Q: What does r2SCAN give for BaIrInSn [R3m]?
A: The average QTAIM atomic volume of Ba is 30.2 Å3, the average QTAIM atomic volume of Ir is 29.3 Å3, the average QTAIM atomic volume of In is 27.7 Å3 and the average QTAIM atomic volume of Sn is 26.4 Å3.

Task: estimate the r2SCAN result for La3ZnAl2 [P-3m1].
Answer: average QTAIM atomic volume of La 25.6 Å3, average QTAIM atomic volume of Zn 26.1 Å3 and average QTAIM atomic volume of Al 30.9 Å3

Q: What does r2SCAN give for Mg2AgAl2 [C2/m]?
A: The average QTAIM atomic volume of Mg is 7.1 Å3, the average QTAIM atomic volume of Ag is 32.3 Å3 and the average QTAIM atomic volume of Al is 23.0 Å3.

Task: estimate the r2SCAN result for Sc2PtSn [P4/mmm].
Answer: average QTAIM atomic volume of Sc 11.5 Å3, average QTAIM atomic volume of Pt 27.0 Å3 and average QTAIM atomic volume of Sn 31.1 Å3

Q: What does r2SCAN+rVV10 give for KCaYBr6 [P-31c]?
A: The average QTAIM atomic volume of K is 22.2 Å3, the average QTAIM atomic volume of Ca is 13.7 Å3, the average QTAIM atomic volume of Y is 14.7 Å3 and the average QTAIM atomic volume of Br is 43.4 Å3.

Q: What does r2SCAN give for MnAu8Al2 [P-1]?
A: The average QTAIM atomic volume of Mn is 11.8 Å3, the average QTAIM atomic volume of Au is 20.9 Å3 and the average QTAIM atomic volume of Al is 6.0 Å3.

Q: What does r2SCAN give for Ba3AlSi2 [P2_1/c]?
A: The average QTAIM atomic volume of Ba is 32.8 Å3, the average QTAIM atomic volume of Al is 18.2 Å3 and the average QTAIM atomic volume of Si is 49.0 Å3.

Q: What does r2SCAN+rVV10 give for YbBi2 [Cmcm]?
A: The average QTAIM atomic volume of Yb is 18.4 Å3 and the average QTAIM atomic volume of Bi is 34.7 Å3.